Computed values

## Cmcm Fe3Al2Si4(010) on P63/mmc Ru(10-11), fit 3
r2SCAN+rVV10 results
W_sep: 4.67 J/m²
smallest cross-interface atomic separation: 2.26 Å
Φ(Fe3Al2Si4) − Φ(Ru): 0.0723 eV

## orthorhombic CrFe14Ir (Cmmm, no. 65)
r2SCAN results
ΔHf: -0.03 eV atom⁻¹

## monoclinic Fe3ZnB2 (C2/m, no. 12)
r2SCAN results
rigidity modulus: 113 GPa
modulus of elasticity in tension: 283 GPa

## hexagonal LaPdBi (P63mc, no. 186)
r2SCAN+rVV10 results
ΔHf: -1.05 eV atom⁻¹

## monoclinic K5AmO6 (C2/m, no. 12)
r2SCAN results
magnitude of the Am spin magnetic moment with spin-orbit coupling: 0.23 μ_B
total ms (with SOC): 0.38 μB per formula unit

## tetragonal Ba2ZrMoO6 (P4/mmm, no. 123)
r2SCAN+U results
ΔHf: -3.16 eV atom⁻¹

## hexagonal Sr5InAl5 (P-6m2, no. 187)
r2SCAN results
N(EF): 0.58 per eV per atom

## Mg15PdHf8O32 (P1)
r2SCAN results
computed VBM–CBM gap: 1.85 eV

## monoclinic Ca4TeSF4 (C2/m, no. 12)
r2SCAN results
ε(0): 9.3

## tetragonal PtVO4 (I41md, no. 109)
r2SCAN + spin-orbit coupling results
orbital moment of V with magnetisation in the [0 −0.55 1] direction: -0.036 μ_B
orbital moment of V with magnetisation in the [0 1 0.59] direction: -0.033 μ_B

## triclinic AgHg2NpO6 (P-1, no. 2)
r2SCAN+rVV10 results
m*_DOS (electrons): 45 m0
effective density of states in the conduction band at 300 K: 7.6e+21 cm⁻³
energy distance from the lowest conduction band to the next: 0.45 eV
hole effective mass: 2.8 m0
valence-band density-of-states effective mass: 2.8 m0
Nv at 300 K: 1.2e+20 cm⁻³

## monoclinic Pd6AuZn (C2/m, no. 12)
r2SCAN results
B0: 174 GPa